| Compound | Symmetry | System | Theory | Vertical relaxation of surface calcium (negative towards the centre of the slab) [Å] |
|---|---|---|---|---|
| SrCaCu$_2$As$_2$(10-11) surface | P-3m1, no. 164 | top layer a half-occupied layer of Ca, then Cu | DFT (r2SCAN) | -0.42 |